DFT results

Crystal	Space group	Case	Theory	Remark	Result
Cs₄ReO₅	I4	-	r2SCAN+rVV10	-	magnetic moment 0.1 μB per atom
VSe₂	P6₃/mmc	lattice fixed to that of VS₂	r2SCAN+D3(BJ)	-	mean distance to the nearest neighbour 2.430 Å; mean distance from the Se site to its 3 nearest neighbours 2.430 Å
AgHf₂TeO₈	Cmmm	-	r2SCAN	-	energy above hull 36 meV/atom; cohesive energy 5.61 eV/atom; density 8.08 g/cm³; formation energy with spin-orbit coupling -2.219 eV/atom
Ti₄Ru₅Sn	P4/mmm	-	r2SCAN	-	states at Fermi level with spin-orbit coupling 0.15 per eV per atom
film of YNi₂ (110) on CaCl₂ (110)	-	-	r2SCAN+rVV10	-	shortest distance across 2.69 Å; interface dipole -0.249 eV
V(NH₃)₃F₃	P2₁/c	-	HSE06	-	calculated least direct gap 3.58 eV
glassy SiNH (atomic ratio Si:N:H = 79:16:5, density 2.418 g/cm³)	-	-	r2SCAN+rVV10	a learned potential made the glass; this method failed its lab check; its conductivities tend to be low	Allen-Feldman thermal conductivity (100 K) 0.429 W/(m K); Allen-Feldman thermal conductivity (150 K) 0.578 W/(m K); Allen-Feldman thermal conductivity (200 K) 0.665 W/(m K); Allen-Feldman thermal conductivity (250 K) 0.718 W/(m K); Allen-Feldman thermal conductivity (400 K) 0.789 W/(m K); Allen-Feldman thermal conductivity (500 K) 0.808 W/(m K)
PbSc₂ZrO₆	R32	-	r2SCAN	-	density 6.269 g/cm³; mean distance to the nearest neighbour 2.053 Å; lattice constant a 5.658 Å; lattice constant c 13.88 Å; mean distance from the Sc site to its 6 nearest neighbours 2.106 Å